DFT results

Within r2SCAN+rVV10, amorphous 76SnO$_2$–24ZnO (mol%) (remark: a learned potential made the glass) is found to have a Cahill–Pohl κ$_{min}$ at room temperature of 0.96 W m⁻¹ K⁻¹, a Cahill minimum lattice thermal conductivity κ$_{min}$ at high temperature of 1.1 W m⁻¹ K⁻¹, a longitudinal sound velocity of 5.17 km/s and a transverse acoustic velocity of 2.66 km/s.
Within r2SCAN+rVV10, amorphous 19B$_2$O$_3$–27.4GeO$_2$–27.4ZrO$_2$–26.2SiO$_2$ (mol%) (remark: a learned potential made the glass) is found to have a Cahill–Pohl κ$_{min}$ at room temperature of 0.87 W m⁻¹ K⁻¹, a Cahill minimum lattice thermal conductivity κ$_{min}$ at high temperature of 0.95 W m⁻¹ K⁻¹, a longitudinal sound velocity of 4.49 km/s and a transverse acoustic velocity of 2.59 km/s.
Within r2SCAN+rVV10, amorphous Si$_{48}$C$_{24}$B$_{17}$N$_{11}$ (mass density 2.721 g cm⁻³) (remark: a learned potential made the glass) is found to have a Cahill–Pohl κ$_{min}$ at room temperature of 1.5 W m⁻¹ K⁻¹, a Cahill minimum lattice thermal conductivity κ$_{min}$ at high temperature of 2.2 W m⁻¹ K⁻¹, a longitudinal sound velocity of 9.75 km/s and a transverse acoustic velocity of 5.72 km/s.
Within r2SCAN+rVV10, amorphous 49.3La$_2$O$_3$–50.7BaO (mol%) (remark: a learned potential made the glass) is found to have a Cahill–Pohl κ$_{min}$ at room temperature of 0.55 W m⁻¹ K⁻¹, a Cahill minimum lattice thermal conductivity κ$_{min}$ at high temperature of 0.57 W m⁻¹ K⁻¹, a longitudinal sound velocity of 3.77 km/s and a transverse acoustic velocity of 1.88 km/s.
Within r2SCAN+rVV10, amorphous 60.8HfO$_2$–13.9Nb$_2$O$_5$–12.7La$_2$O$_3$–12.7BaO (mol%) (remark: a learned potential made the glass) is found to have a Cahill–Pohl κ$_{min}$ at room temperature of 0.80 W m⁻¹ K⁻¹, a Cahill minimum lattice thermal conductivity κ$_{min}$ at high temperature of 0.87 W m⁻¹ K⁻¹, a longitudinal sound velocity of 4.49 km/s and a transverse acoustic velocity of 2.33 km/s.
amorphous 65.8ZnO–26.2In$_2$O$_3$–8.1Al$_2$O$_3$ (mol%) was studied in r2SCAN+rVV10 (remark: a learned potential made the glass), where its Cahill–Pohl κ$_{min}$ at room temperature equals 0.93 W m⁻¹ K⁻¹, its Cahill minimum lattice thermal conductivity κ$_{min}$ at high temperature equals 1.0 W m⁻¹ K⁻¹, its longitudinal sound velocity equals 5.12 km/s and its transverse acoustic velocity equals 2.56 km/s.
Within r2SCAN+rVV10, amorphous Nb78La8Ta8Si6 oxide (remark: a learned potential made the glass) is found to have a Cahill–Pohl κ$_{min}$ at room temperature of 0.78 W m⁻¹ K⁻¹, a Cahill minimum lattice thermal conductivity κ$_{min}$ at high temperature of 0.84 W m⁻¹ K⁻¹, a longitudinal sound velocity of 4.31 km/s and a transverse acoustic velocity of 2.38 km/s.
amorphous 38.7Ga$_2$O$_3$–22.6In$_2$O$_3$–38.7SnO$_2$ (mol%) was studied in r2SCAN+rVV10 (remark: a learned potential made the glass), where its Cahill–Pohl κ$_{min}$ at room temperature equals 0.98 W m⁻¹ K⁻¹, its Cahill minimum lattice thermal conductivity κ$_{min}$ at high temperature equals 1.1 W m⁻¹ K⁻¹, its longitudinal sound velocity equals 5.29 km/s and its transverse acoustic velocity equals 2.67 km/s.